Calculated properties

We ran PET-OMat-S (machine-learned potential) on HfNb2N3 [P2/m, monoclinic] and found that its unit cell volume is 135.3 Å³ and its number of formula units Z is 2.

When ZrMo2O8 [Pmn21] is calculated with PET-MAD-S 1.6 (machine-learned potential), the unit cell volume (22 atoms) is 397.7 Å³.

When SrMg2Ag3 [P6/mmm, hexagonal] is calculated with mBEEF, the unit cell volume (6 atoms) is 137.0 Å³ and the volume per atom is 22.83 Å³.

When Ni2Al2Si [P-3m1] is calculated with r2SCAN meta-GGA, the unit cell volume is 64.60 Å³ and the number of formula units Z is 1.

When PbCd2SeTe2 [P3m1, trigonal] is calculated with vdW-DF2, the unit cell volume (6 atoms) is 193.9 Å³.

When HfZrTi2O8 [I-4, tetragonal] is calculated with GGA-PBEsol, the unit cell volume is 252.7 Å³ and the number of formula units Z is 2.

When LiCe4Ge4 [Pnma, orthorhombic] is calculated with r2SCAN meta-GGA, the unit cell volume (36 atoms) is 922.7 Å³.

We ran r2SCAN meta-GGA on Pd2InAl [P21, monoclinic] and found that its unit cell volume is 259.0 Å³ and its number of formula units Z is 4.

When ordered Cd0.25Zn0.75S [P-43m, cubic] is calculated with SevenNet-0 (machine-learned potential), the unit cell volume (8 atoms) is 173.2 Å³ and the volume per atom is 21.64 Å³.

When Na3BS3 [Cc] is calculated with GGA-PBE, the unit cell volume is 641.2 Å³, the number of formula units Z is 4 and the volume per atom is 22.90 Å³.

When Hf8B2As2Te5 [R-3m] is calculated with r²SCAN+rVV10, the unit cell volume (hexagonal axes) is 1084 Å³ and the number of formula units Z is 3.

We ran GGA-PBEsol on PtSe2 [Pnnm] and found that its unit cell volume (6 atoms) is 122.8 Å³.

When Lu6ThZr20C26 [Fm-3m] is calculated with r2SCAN meta-GGA, the unit cell volume is 2932 Å³, the number of formula units Z is 4 and the volume per atom is 13.83 Å³.

When K3Ni2O5 [P-1, triclinic] is calculated with r²SCAN+U, the unit cell volume (20 atoms) is 323.0 Å³.

We ran r2SCAN meta-GGA on Ti2ZrVGe2 [P-4m2, tetragonal] and found that its unit cell volume (6 atoms) is 100.7 Å³.

When Pb4MgS4Se [Cm, monoclinic] is calculated with PET-OMat-S (machine-learned potential), the unit cell volume (Z = 2) is 517.0 Å³ and the volume per atom is 25.85 Å³.

When KY4CoNi2C9 [Pmn21, orthorhombic] is calculated with GGA-PBEsol, the unit cell volume (Z = 2) is 475.7 Å³.

When CaFe2C2 [I4/mmm, tetragonal] is calculated with r2SCAN meta-GGA, the unit cell volume (Z = 2) is 117.6 Å³.

When BaAl2C2 [P-3m1, trigonal] is calculated with r²SCAN+SOC, the unit cell volume (5 atoms) is 76.39 Å³ and the volume per atom is 15.28 Å³.

We ran r²SCAN+rVV10 on CuSn2As3 [Cc, monoclinic] and found that its unit cell volume (Z = 4) is 605.5 Å³.

We ran MACE-MPA-0 (machine-learned potential) on BaPt2Li4 [I4/mmm, tetragonal] and found that its unit cell volume (Z = 2) is 250.5 Å³ and its volume per atom is 17.89 Å³.

We ran GGA-PBEsol on La2CuP2Se [P-6m2, hexagonal] and found that its unit cell volume is 176.9 Å³ and its number of formula units Z is 1.

We ran GGA-PBEsol on Ta4Nb7Mo [I4/mmm] and found that its unit cell volume is 415.8 Å³ and its number of formula units Z is 2.

When Na2PuF6 [P321, trigonal] is calculated with r2SCAN meta-GGA, the unit cell volume is 111.4 Å³ and the number of formula units Z is 1.